With r2SCAN, we obtain for the 119Sn Mössbauer spectrum of SnTe$_{3}$O$_{8}$ [Ia$\bar{3}$] an isomer shift against CaSnO3 or SnO2 (Sn) of -0.05 mm/s, a quadrupole splitting (Sn) of 0.02 mm/s, a field gradient Vzz (Sn) of -0.194 ×10²¹ V/m² and a field gradient's asymmetry (Sn) of 0.00.
Calculations on (HfO$_{2}$)$_{0.742}$(Al$_{2}$O$_{3}$)$_{0.151}$(Ta$_{2}$O$_{5}$)$_{0.107}$ glass with r²SCAN+rVV10 (remark: a learned potential made the glass; this method failed its lab check; its conductivities tend to be low) yield a Allen-Feldman thermal conductivity (100 K) of 0.378 W/(m K), a Allen-Feldman thermal conductivity (150 K) of 0.534 W/(m K), a Allen-Feldman thermal conductivity (200 K) of 0.657 W/(m K), a Allen-Feldman thermal conductivity (250 K) of 0.749 W/(m K), a Allen-Feldman thermal conductivity (400 K) of 0.903 W/(m K) and a Allen-Feldman thermal conductivity (500 K) of 0.953 W/(m K).
Calculations on Li$_{4}$Ni$_{3}$Cr$_{3}$Te$_{2}$O$_{16}$ [Cm] with r²SCAN+U yield a plasma frequency of 0.96 eV, a rms Fermi velocity of 1.55 ×10⁵ m/s, a resistivity times mean free path of 88.4 ×10⁻¹⁶ Ω m², a lowest plasma frequency of 0.03 eV, a highest plasma frequency of 1.24 eV and a resistivity times mean free path along best axis of 53.9 ×10⁻¹⁶ Ω m².
With r2SCAN, we obtain for GdB$_{2}$C$_{2}$ [P4/mbm] a volume of 10.5 Å³ per atom.
Calculations on Al substituting for B in AgBC4N4 [P-43m] (1 in 4) with r²SCAN+rVV10 yield a substitution energy of 0.01 eV.
With HSE06, we obtain for Cu$_{3}$FeS$_{4}$ [P$\bar{4}$3m] a calculated band gap of 0.00 eV.
With r²SCAN shifted to the HSE06 gap, we obtain for Y$_{2}$Zr$_{24}$O$_{51}$ [Pmm2] a refractive index at long wavelengths of 2.16, an electronic permittivity of 4.65, a refractive index at 589 nm of 2.20, a birefringence at long wavelengths of 0.092, a birefringence at 589 nm of 0.101 and a Abbe number of 38.
With r²SCAN + SOC, we obtain for Cs$_{2}$HgPdCl$_{6}$ [I4/mmm] (remark: The undoped crystal's own electrons and holes change the coefficient by 10 μV/K or more up to 10¹⁸ per cm³ at 900 K, and the second set's often at heavier doping and lower temperature too. Those values hang on the gap, and on giving electrons and holes the same relaxation time. r2SCAN usually makes a gap too narrow. HSE06 gives these bands a gap of 2.15 eV) a undoped conductivity over relaxation time (a, 600 K) of 0.00016 ×10¹⁸ per Ω m s, a undoped conductivity over relaxation time (a, 900 K) of 0.011 ×10¹⁸ per Ω m s, a undoped conductivity over relaxation time (c, 600 K) of 0.00051 ×10¹⁸ per Ω m s and a undoped conductivity over relaxation time (c, 900 K) of 0.028 ×10¹⁸ per Ω m s.